Simulation summary

OSr3Zn [#221] | HSE (remark: doubtful: it includes the strain energy of another functional's geometry) | formation energy from the elements -1.08 eV per atom
Fe2TiO5 [C2/c] | r2SCAN+U | n(Fe 3d) per atom summed over filled states 5.7 | occupied Fe 3d band center relative to the valence band maximum -5.44 eV | n(Ti 3d) per atom summed over filled states 1.9 | occupied Ti 3d band center relative to the valence band maximum -3.47 eV | n(O 2p) per atom summed over filled states 5.1 | occupied O 2p band center relative to the valence band maximum -2.69 eV
Ba3N2Sb2Sr3 [#194], C incorporated on the Sb sublattice (C_Sb), site 2a at 0 0 0 | r2SCAN+rVV10 with HSE06 band edges | emission linewidth at 300 K for hole capture by the -1 charge state 0.31 eV
S2Se4SnZr2 [#156] | HSE06+D3(BJ) | mean atomic volume 23.1 Å³/atom
AgF6InK [#5] | r²SCAN | mh at 14° to [100] 5.0 m_e | hole effective mass at 14 degrees from the direction perpendicular to the ab plane 42 m_e
Ba2N8Si5 [#31], P incorporated on the Si sublattice (P_Si), site 2a at 0 0.95 0.69 | HSE | (+/0) thermodynamic transition level above the valence band edge 3.94 eV | (+/0) thermodynamic transition level below the conduction band edge 0.19 eV
AgF5Zn [#2] | r²SCAN | mean net atomic charge of Ag from Bader analysis 1.56 e | mean net atomic charge of Zn from Bader analysis 1.59 e | mean net atomic charge of F from Bader analysis -0.63 e
α-calcium fluoride, H interstitial defect (H_i) | r2SCAN with HSE06 band edges | ZPL position for hole capture by a center of charge -1 5.73 eV | relaxation energy for hole capture in charge state -1 2.10 eV | mean phonon energy Eph for capture of a hole by the -1 charge state 46 meV | lower bound on the Huang–Rhys factor S for hole capture in charge state -1 45.9 | classical hole capture barrier (q = -1) 1.56 eV | PL peak position for radiative hole capture by the -1 charge state 3.63 eV
Mg5PbSSe5 [#146] | HSE | electron band mass 0.31 m_e
P43212 ZnP2(001) on P212121 ZnO2H2(101) | r2SCAN+rVV10 | work of separation (WoS) 0.78 J/m2 | shortest interatomic distance across the interface 1.96 angstrom | interface dipole Δ 0.33 eV
Ba2Ga4Pd3Zn [#115] | r²SCAN | interband contribution to ε2 at 3 eV 6.1 | interband contribution to ε2 at 5 eV 5.0
alpha-quartz silicon dioxide | r2SCAN with the gap of HSE06, with independent particles | largest principal refractive index in the long-wavelength limit 1.52 | single-oscillator energy E0 15.3 eV
La4Ti3O8S4 [C2] | r2SCAN shifted to the HSE06 gap | calculated absorption edge offset above Eg 0.57 eV | direct absorption onset at α = 10 μm⁻¹ 3.61 eV | direct contribution to the absorption coefficient at 589 nm 0.00 per μm | theoretical maximum power conversion efficiency of a 0.5 μm thick solar cell from direct absorption 7.6 %
Al12NiSc4 [#229] | r²SCAN | optical reflectivity R at 450 nm 56 % | optical reflectivity R at 550 nm 60 % | optical reflectivity R at 633 nm 60 % | optical reflectivity R at 650 nm 60 %
CeCrNa2Se4 [#10] | r²SCAN | magnetization 0.24 T | spin polarisation P(EF) 100 %
Li2CuTaSe4 [P-42m] | r2SCAN+rVV10 | me* (∥ ab) 0.80 m_e | electron effective mass along c 1.3 m_e
LaO12Sc4Y3 [#6], at 600 K | r²SCAN | phononic part of the thermal conductivity 1.8 W/m·K | phonon thermal conductivity of the isotopically pure crystal 1.8 W/m·K | lattice contribution to the thermal conductivity with 100 nm grains 1.6 W/m·K | phononic thermal diffusivity 0.59 mm²/s | volumetric heat capacity at constant volume 3.10 MJ/(m³ K) | anharmonic phonon line width in % of frequency (heat-capacity-weighted average) 7.9
Na8P4Zr [#227] | r²SCAN | E_above_hull 0.0 meV per atom | cohesion energy 2.80 eV per atom | ρ 2.11 g cm⁻³
Br5ClCrCs2 [#107], spins ferromagnetic | HSE | net magnetization 0.22 Bohr magnetons per atom
Tl3MgPu2S6 [C2/m] | r2SCAN+rVV10 | E_above_hull 25 meV per atom | cohesion energy 4.24 eV per atom | ρ 7.21 g cm⁻³ | formation energy with SOC -1.313 eV per atom
AgO8W2Y [#12], (11-1) surface plane, top layer half a layer of O, then half a layer of O and Ag | r²SCAN | surface formation energy 0.69 J/m2
AlLa3O [#221] | r²SCAN | mean atomic volume 25.6 Å³/atom
AgCs3Pb4 [#59] | r²SCAN | n(Cs 5p) per atom summed over filled states 6.0 | occupied Cs 5p band center relative to the valence band maximum -9.92 eV | n(Ag 4d) per atom summed over filled states 9.9 | occupied Ag 4d band center relative to the valence band maximum -4.29 eV | n(Pb 6s) per atom summed over filled states 1.7 | occupied Pb 6s band center relative to the valence band maximum -7.82 eV
TiAl2 on 4H-SiC(0001) | r2SCAN with HSE06 band edges (remark: this method failed its lab check) | n-SBH 0.88 eV | p-SBH 2.25 eV
Sc2AgSi3 [Fmmm] | r²SCAN | bare plasma frequency ωpl 2.78 eV | root mean square (RMS) electron velocity on the Fermi surface 4.18 ×10⁵ m/s | ρλ 28.4 ×10⁻¹⁶ Ω m² | minimum plasma frequency 2.60 eV | ωp,max 2.95 eV | ρ0λ along the best axis 25.4 ×10⁻¹⁶ Ω m²
elpasolite cesium sodium lanthanum bromide [#225] | r2SCAN+rVV10 | occupied Br 4p band center relative to the valence band maximum -0.95 eV
B2SbAs [Cm], Cm order with 56% unlike pairs | PET-MAD-S 1.6 (machine-learned potential) | energy difference ΔE with respect to the Cm arrangement having 44% dissimilar-atom pairs -8.329 meV per atom
Be2CuGaS4 [#82] | HSE | calculated Eg 3.36 eV
Bi4Br2O5 [#4] | r²SCAN | formation energy from the elements -1.30 eV per atom
PaPb2Rb2S6 [#12] | r2SCAN+rVV10 | formation energy from the elements -1.23 eV per atom
AlAs3BGa [#8] | HSE03 (remark: doubtful) | electron band mass 0.33 m_e
ZrTi2Pd3Zn6 [Imm2] | vdW-DF-cx | calculated Eg 0.00 eV